{"compound": "Ti2Pt2S6TeSe", "space_group": "P1", "method": "r2SCAN+D3(BJ)", "E_form [eV per atom]": -0.95}
{"compound": "MgHg3SeSTe2", "space_group": "No. 8", "method": "DFT-r2SCAN", "E_form [eV per atom]": -0.49}
{"compound": "Y2Sc3In4", "space_group": "No. 62", "method": "DFT-r2SCAN", "E_form [eV per atom]": -0.57}
{"compound": "ZnSnGe2Cl8", "space_group": "No. 2", "method": "r2SCAN+rVV10", "E_form [eV per atom]": -1.07}
{"compound": "ZnScNb2N5", "space_group": "P4/mmm", "method": "DFT-r2SCAN", "E_form [eV per atom]": -0.85}
{"compound": "Rb2Ce2PuS6", "space_group": "No. 12", "method": "r2SCAN+rVV10", "E_form [eV per atom]": -2.04}
{"compound": "orthorhombic Ni4B3", "method": "DFT-PBEsol", "E_form [eV per atom]": -0.34, "measured": "formation enthalpy = -179.1 kJ/mol, or -0.2652 eV/atom (orthorhombic, 298 K)"}
{"compound": "Mg6RhIn2", "space_group": "No. 189", "method": "SCAN", "E_form [eV per atom]": -0.33}
{"compound": "PtSnSe", "space_group": "Pca21", "method": "DFT (LDA)", "remark": "doubtful: it includes the strain energy of another functional's geometry", "E_form [eV per atom]": -0.60}
{"compound": "Zr11Ni4Zn9", "space_group": "No. 65", "method": "DFT-r2SCAN", "E_form [eV per atom]": -0.37}
{"compound": "CaLa2Ir9", "space_group": "No. 166", "method": "DFT-r2SCAN", "E_form [eV per atom]": -0.48}
{"compound": "TiW8", "space_group": "No. 139", "method": "PET-OMAD-S (machine-learned potential)", "E_form [eV per atom]": -0.05}
{"compound": "B2 DyMg", "method": "DFT-r2SCAN", "E_form [eV per atom]": -0.10}
{"compound": "CoPtCu6", "space_group": "No. 187", "method": "PET-OMat-S (machine-learned potential)", "E_form [eV per atom]": 0.04}
{"compound": "C15H10N2OS", "space_group": "No. 2", "method": "r2SCAN+rVV10", "E_form [eV per atom]": 0.02}
{"compound": "Hf3Mn2Pd", "space_group": "P4/mmm", "method": "WC", "remark": "doubtful: it includes the strain energy of another functional's geometry", "E_form [eV per atom]": -0.38}
{"compound": "CuAg5", "space_group": "No. 123", "method": "DFT-r2SCAN", "E_form [eV per atom]": 0.04}
{"compound": "Na5PuO5", "space_group": "No. 12", "method": "r2SCAN+U", "E_form [eV per atom]": -2.18}
{"compound": "CsRbAu4P2", "space_group": "No. 119", "method": "r2SCAN+rVV10", "E_form [eV per atom]": -0.41}
{"compound": "Sn12Ge11TeO48", "space_group": "P2/m", "method": "B3LYP", "E_form [eV per atom]": -1.55}
{"compound": "SiBI7", "space_group": "R3", "method": "DFT-r2SCAN", "E_form [eV per atom]": -0.28}
{"compound": "YNaS2", "space_group": "P2/m", "method": "DFT-PBEsol", "E_form [eV per atom]": -1.84}
{"compound": "Zr2PdGa", "space_group": "No. 38", "method": "DFT-r2SCAN", "E_form [eV per atom]": -0.64}
{"compound": "CdCo3S4", "space_group": "P3m1", "method": "r2SCAN+rVV10", "E_form [eV per atom]": -0.50}